Calculated properties

With r²SCAN+rVV10, we obtain for triclinic C15H13NO4 in P-1, No. 2 a mh* (3° from a) of 4.7 m₀, a hole effective mass mh* at 4° from the b* axis of 8.0 m₀ and an effective hole mass along a direction tilted 10° from the c axis of 25 m₀.
Calculations on rhombohedral Tl2PbTe2O6 in R-3m, No. 166 with r²SCAN+rVV10 yield a theoretical VBM–CBM gap of 2.46 eV.